Computed values

Formula, Space group, Method, Result
Al2ZrTe4Br2, P-3m1, r²SCAN+D4, density ρ 4.55 g/cm³; decomposition energy (negative if stable) 10 meV/atom
tetragonal CrCuCl4, No. 123, r²SCAN, largest atomic magnetic moment 2.69 μB; net magnetization 0.00 T; energetic preference for ferromagnetism over the lowest-lying alternative ordering -36 meV per magnetic atom